At the r2SCAN+SOC level, tetragonal Au$_3$Ni [#139] shows an orbital contribution to the Ni magnetic moment with spins oriented along the c axis of 0.064 μ_B.
At the r2SCAN+rVV10 level, rhombohedral SnCu$_2$Cl$_6$ [#148] shows an enthalpy of formation of -0.96 eV/atom.
According to HSE06, monoclinic HoSmLi$_2$Te$_4$ [#10] (remark: 4f levels left out) has a computed minimum direct band gap of 1.45 eV, a computed band-gap energy (incl. SOC) of 1.17 eV and a computed lowest direct bandgap including spin-orbit interaction of 1.17 eV.
At the HSE06 level, a Fe-for-Ga substitution neighboring a S-for-N substitution in GaN (gallium nitride) shows a binding energy (positive means attraction) for Fe$_{\mathrm{Ga}}^{0}$ + S$_{\mathrm{N}}^{1+}$ ⇌ (Fe$_{\mathrm{Ga}}$–S$_{\mathrm{N}}$)$^{1+}$ of 0.10 eV and a binding energy (positive means attraction) for Fe$_{\mathrm{Ga}}^{1-}$ + S$_{\mathrm{N}}^{1+}$ ⇌ (Fe$_{\mathrm{Ga}}$–S$_{\mathrm{N}}$)$^{0}$ of 0.97 eV.
According to r2SCAN, orthorhombic CsIOF$_4$ [#62] has an elastic constant C$_{11}$ of 16.3 GPa, an elastic constant C$_{12}$ of 9.8 GPa, an elastic constant C$_{13}$ of 9.0 GPa, an elastic constant C$_{22}$ of 22.0 GPa, an elastic constant C$_{23}$ of 9.1 GPa and an elastic constant C$_{33}$ of 29.6 GPa.
According to r2SCAN+rVV10, germanium-arsenic-sulfur glass (8 at.% Ge, 12 at.% As and 80 at.% S) (remark: a learned potential made the glass) has an average Born effective charge of As of 1.68 e, an average Born effective charge of Ge of 2.51 e and an average Born effective charge of S of -0.50 e.
According to r2SCAN, tetragonal AgTaF$_6$ (silver hexafluorotantalate) [#132] has a lowest q = 0 optical phonon frequency ν$_{opt}$ (minus sign if imaginary) of -32.75 cm-1, an average high-frequency dielectric constant of 2.471, an orientationally averaged refractive index in the long-wavelength limit of 1.572 and a birefringence Δn (n$_e$ − n$_o$) of -0.006.
According to r2SCAN+rVV10, the (1 0 0) surface plane of zinc-blende mercury telluride (a half-occupied layer of Hg termination above Te) has an isotropic part of the surface stress tensor (positive for tension) of 0.4 N/m.
According to r2SCAN, hexagonal Pt$_3$Zr$_2$Hf$_3$ [#193] has a reflectivity (450 nm) of 52 %, a reflectivity (550 nm) of 50 %, a reflectivity (633 nm) of 53 % and a reflectivity (650 nm) of 53 %.
At the SevenNet-0 (machine-learned potential) level, trigonal ZnBa$_2$H$_6$ [#164] shows a lowest q = 0 optical phonon frequency ν$_{opt}$ (minus sign if imaginary) of 80.81 cm-1.
At the r2SCAN+rVV10 level, tetragonal ReCs$_2$Br$_5$Cl [#107] shows a hull distance of 3 meV per atom, an energy of cohesion of 3.38 eV/atom, a theoretical density of 4.98 g/cm^3 and an energy of formation including the spin-orbit interaction of -1.338 eV/atom.
At the r2SCAN with HSE06 band edges level, an interstitial W atom in orthorhombic Si$_2$CN$_4$ [#41] (remark: further charges may be stable) shows a (2+/3+) charge transition level below the CBM of 5.42 eV, a (1+/2+) charge transition level above the VBM of 1.09 eV, a (1+/2+) charge transition level below the CBM of 4.68 eV, a (0/1+) charge transition level above the VBM of 1.92 eV and a (0/1+) charge transition level below the CBM of 3.85 eV.